Computed values

PET-OMat-S (machine-learned potential) gives Ga2AlP2As in I-4m2, #119 a volume of the unit cell (12 atoms) of 261.4 Å³.
HSE06 gives CaCu6Ga2 in P4/mmm, #123 a volume of the unit cell of 139.5 Å³ and a number of atoms in the cell of 9.
HSEsol gives Na3VB6O13 in P212121 a volume of the unit cell of 967.8 Å³, a number of formula units Z of 4 and a volume per atom of 10.52 Å³.
PET-OMat-S (machine-learned potential) predicts that Ta6NbWC4N4 in Fmm2, #42 has a volume of the unit cell of 713.3 Å³ and a number of formula units Z of 4.
HSE06 predicts that CdZn2S3 in Cc, #9 has a volume of the unit cell of 519.5 Å³, a number of atoms in the cell of 24 and a volume per atom of 21.65 Å³.
r2SCAN gives Fe7CoAlSn in R3m, #160 a volume of the unit cell (hexagonal axes, 30 atoms) of 378.3 Å³.
r2SCAN gives NaLi3Ge2 in Pnma a volume of the unit cell of 434.9 Å³, a number of atoms in the cell of 24 and a volume per atom of 18.12 Å³.
HSE06 gives Cd4ZnS4Te in Imm2, #44 a volume of the unit cell of 520.4 Å³ and a number of formula units Z of 2.
r2SCAN predicts that Ti4CO in R-3m, #166 has a volume of the unit cell (hexagonal axes) of 230.2 Å³, a number of atoms in the cell of 18 and a volume per atom of 12.79 Å³.
r²SCAN+rVV10 predicts that CuPt-ordered InAlP2 in R3m, #160 has a volume of the unit cell (hexagonal axes) of 274.2 Å³ and a number of formula units Z of 3.
MACE-MPA-0 (machine-learned potential) gives Cr2NbN3 in Immm, #71 a volume of the unit cell of 113.5 Å³ and a number of formula units Z of 2.
r2SCAN gives SnNF in F-43m, #216 a volume of the unit cell of 140.6 Å³ and a number of atoms in the cell of 12.
PBE+D3(BJ) gives Sn2PtS4Se2 in C2/m, #12 a volume of the unit cell of 397.6 Å³, a number of formula units Z of 2 and a volume per atom of 22.09 Å³.
PBEsol predicts that ZrTaC in P21/m, #11 has a volume of the unit cell (Z = 2) of 89.73 Å³.
MACE-MPA-0 (machine-learned potential) predicts that Ba4CuO5 in I4/m, #87 has a volume of the unit cell of 387.0 Å³ and a number of formula units Z of 2.
r²SCAN+rVV10 gives C2H5K2NO5S2 in P21/c, #14 a volume of the unit cell (68 atoms) of 831.6 Å³.
PET-OMat-S (machine-learned potential) predicts that LiSi2N3 in Cmc21, #36 has a volume of the unit cell (24 atoms) of 237.4 Å³.
r2SCAN predicts that ScTi3N4 in Pm-3m, #221 has a volume of the unit cell (Z = 1) of 79.12 Å³.
AM05 predicts that CdZnSn in P63mc, #186 has a volume of the unit cell of 132.8 Å³, a number of atoms in the cell of 6 and a volume per atom of 22.14 Å³.
PET-MAD-S 1.6 (machine-learned potential) gives MgTl2Cl4 in C2/m, #12 a volume of the unit cell of 373.5 Å³ and a number of formula units Z of 2.
vdW-DF3-opt2 gives Mo3STe5 in P3m1 a volume of the unit cell of 217.2 Å³ and a number of atoms in the cell of 9.
MS0 predicts that Hg2AuCu in P4/mmm, #123 has a volume of the unit cell (4 atoms) of 69.74 Å³.
HISS predicts that Zr2Co2NiPd in C2/m, #12 has a volume of the unit cell of 172.7 Å³ and a number of formula units Z of 2.
r²SCAN+rVV10 predicts that PdGeTe in P213 has a volume of the unit cell (Z = 4) of 250.0 Å³.